Computed values

Q: What does r²SCAN give for NbPtCu (space group P-6m2)?
A: The cell volume V (Z = 1) is 44.49 Å³.